With the RPA on the spins' coupling (on r2SCAN+U's orbitals), we obtain for scheelite-type CrTbO4 a RPA energy difference ΔE = E(AFM) − E(FM) of -8 meV per magnetic atom.
Calculations on LiCrSi2O6 (C2/c) with the RPA on the spins' coupling (on r2SCAN+U's orbitals) (remark: too small to rank the orders) yield a RPA energy difference ΔE = E(AFM) − E(FM) of -2 meV per magnetic atom.